Computed values

zinc-blende AlAs | rev-vdW-DF2 | orientation-averaged shear modulus G: 40.7 GPa | Young's modulus (isotropic average): 102 GPa | effective isotropic Poisson ratio: 0.254 | elastic modulus C11: 106 GPa | elastic modulus C12: 50.9 GPa | elastic modulus C13: 50.9 GPa [measured: shear modulus = 44 GPa, Young's modulus = 116 GPa, Poisson's ratio = 0.27, C11 = 119.3 GPa (zinc blende, 300 K), C12 = 57.2 GPa (zinc blende, 300 K)]
Pt₂Ta₂ZrSe₁₀ (P3m1), neutral copper interstitial (Cuᵢ), pure-element reservoirs, 45-atom supercell | rVV10 | formation energy E_f: 0.38 eV
IrAg₂Sr₂O₆ (C2/m) | DFT-r2SCAN | effective mass of holes at an angle of 7° to [101]: 1.6 m_0 | hole effective mass along b: 2.1 m_0 | effective mass of holes at an angle of 6° to [101̄]: 3.1 m_0
PbAgPr (P6₃mc), (101̄0) surface plane, AgPb-terminated, with 2 Pr beneath | DFT-r2SCAN | γ_surf: 1.16 J/m2
huntite-type HoAl₃B₄O₁₂, beryllium incorporated on the boron sublattice (Be_B), site multiplicity 9, Wyckoff letter e, coordinates 0.44 0 0.5 | r2SCAN with HSE06 band edges (remark: further charges may be stable; 4f levels left out) | transition level ε(0/-) measured from the VBM: 1.77 eV | transition level ε(0/-) measured down from the CBM: 5.76 eV
PdZr₅ (Cmmm) | DFT-r2SCAN | colour parameter L*: 80 | CIE 1976 a* coordinate: 4 | b* coordinate in CIELAB colour space: 4 | CIELAB chroma C*: 5
BaCaGa (I4mm) | DFT-r2SCAN (remark: metallic, and in good metals electrons carry most of the heat) | Wiedemann–Franz estimate of κe at T = 300 K: 16 W/m-K | B/G: 1.46 | longitudinal sound velocity: 3.28 km/s | S-wave velocity VS: 1.96 km/s | average sound velocity: 2.17 km/s | Debye characteristic temperature: 195 K | minimum lattice thermal conductivity κ_min: 0.37 W/m-K
PdGeSeS2 (C2/m) | r2SCAN+SOC (remark: The undoped crystal's own electrons and holes change the coefficient by 10 μV/K or more up to 10¹⁸ per cm³ at 900 K, and the second set's often at heavier doping and lower temperature too. Those values hang on the gap, and on giving electrons and holes the same relaxation time. r2SCAN usually makes a gap too narrow) | thermoelectric power of the undoped crystal at 600 K with density-of-states scattering: -622 μV/K | thermoelectric power of the undoped crystal at 900 K with density-of-states scattering: -452 μV/K
InMn₂Ti₃ (P4/mmm) | DFT-r2SCAN | colour parameter L*: 82 | CIE 1976 a* coordinate: -1 | b* coordinate in CIELAB colour space: -1 | CIELAB chroma C*: 2
BaMgAu2Ga2 (P-3m1) | DFT-r2SCAN | ΔEf: -0.64 eV/atom
alpha-BiAsO₄, fluorine incorporated on the oxygen sublattice (F_O), 4e (0.16, 0.5, 0.24), under optimal growth conditions for forming this defect | r2SCAN with HSE06 band edges | formation energy ΔEf with the Fermi level at the center of the bandgap: 0.60 eV
Al₄AuCu (P4/mmm) | DFT-r2SCAN | ε2^inter(3 eV): 26 | ε2^inter(5 eV): 5.4
Rh₉CrMo₂ (P4/mmm) | DFT-r2SCAN | net magnetic moment μ: 0.22 Bohr magnetons per atom
CdFeI4 (I-4) | r2SCAN+U+rVV10 | ⟨V_Bader⟩(Cd): 22.9 Å3 | ⟨V_Bader⟩(Fe): 15.9 Å3 | ⟨V_Bader⟩(I): 49.0 Å3
CuAg2Zn (Imm2) | DFT-r2SCAN | magnitude of e²qQ/h at the Zn site: 2.38 MHz | max. NQR freq. (Zn): 0.707 MHz
InRu₃Y₄ (P4/mmm) | DFT-r2SCAN | mass density: 7.579 g cm⁻³ | mean NN distance: 2.985 angstrom | a: 4.875 angstrom | lattice constant c: 7.131 angstrom | mean distance d_avg of the 13 nearest atoms from the Y site: 3.175 angstrom